Simulation summary

In5P3Te3 [Pmm2] / r2SCAN+rVV10 / average QTAIM charge of In: 0.89 e / average QTAIM charge of P: -0.95 e / average QTAIM charge of Te: -0.54 e
Ag2ZnGeTe4 [I-4] / r2SCAN+rVV10 / rms displacement of Ag along c at 298 K: 0.176 angstrom / rms vibrational amplitude of silver in a direction perpendicular to c at 298 K: 0.177 angstrom / rms displacement of Zn along c at 298 K: 0.141 angstrom / rms vibrational amplitude of zinc in a direction perpendicular to c at 298 K: 0.147 angstrom / rms displacement of Ge along c at 298 K: 0.113 angstrom / rms vibrational amplitude of germanium in a direction perpendicular to c at 298 K: 0.116 angstrom